Calculated properties

- zinc-blende GeSi (F-43m): DFT (r2SCAN) net magnetic moment 0.00 μB/formula unit
- BaC6 (P63/mmc): r2SCAN+rVV10 net magnetic moment 0.00 μB/formula unit
- BaGe7P12 (R-3): r2SCAN+rVV10 net magnetic moment 0.00 μB/formula unit
- Al$_2$SSe (R3m): rev-vdW-DF2 net magnetic moment 0.00 μB/formula unit
- Ag$_2$Al$_5$ (R$\bar{3}$m): DFT (r2SCAN) net magnetic moment 0.00 μB/formula unit
- FeMnTi$_2$ (P4/mmm): DFT (r2SCAN) (remark: doubtful) net magnetic moment 0.91 μB/formula unit
- Co$_3$Fe$_5$Pd$_2$ (P4/mmm): DFT (r2SCAN) (remark: another spin order may be lower) net magnetic moment 21.01 μB/formula unit
- LaY$_2$ (C2/m): DFT (r2SCAN) net magnetic moment 0.00 μB/formula unit
- As$_3$Ni$_2$Pd$_4$ (Amm2): DFT (r2SCAN) net magnetic moment 0.00 μB/formula unit
- CN$_2$Sc$_6$ (C2/m): DFT (r2SCAN) net magnetic moment 0.00 μB/formula unit
- B$_2$GeIr$_6$Sn$_4$ (Amm2): DFT (r2SCAN) net magnetic moment 0.00 μB/formula unit
- Cr$_3$Ta$_{13}$ (Amm2): DFT (r2SCAN) net magnetic moment 0.00 μB/formula unit
- VFe2Pt2 (C2/m): DFT (r2SCAN) (remark: doubtful) net magnetic moment 4.52 μB/formula unit
- alpha-ferrous sulfate: PBE+U (remark: other calculations of this phase find no net moment) net magnetic moment 4.00 μB/formula unit
- InLa$_6$N$_3$ (Amm2): DFT-PBE net magnetic moment 0.00 μB/formula unit
- Sc2Mn2N3Cl3 (P-6m2): PBE+U (remark: another spin order may be lower) net magnetic moment 7.32 μB/formula unit
- NiAsP (P213): DFT (r2SCAN) net magnetic moment 0.00 μB/formula unit
- NaTiBi (I4/mmm): r2SCAN+rVV10 (remark: the magnetic order is undecided) net magnetic moment 1.37 μB/formula unit
- LaOSe (Cmce): DFT (r2SCAN) net magnetic moment 0.00 μB/formula unit
- orthorhombic terbium cobaltite: r2SCAN+U (remark: 4f moments left out) net magnetic moment 0.00 μB/formula unit
- AlLiS$_4$Sn$_2$ (P2$_1$): HSE06+D3 net magnetic moment 0.00 μB/formula unit
- I$_2$La$_2$P (P$\bar{3}$m1): r2SCAN+rVV10 net magnetic moment 0.00 μB/formula unit
- Cs3Hg6Bi (R3m): r2SCAN+rVV10 net magnetic moment 0.00 μB/formula unit
- CrMo$_2$O$_8$Rb (P$\bar{3}$): PBE+U net magnetic moment 3.0 μB/formula unit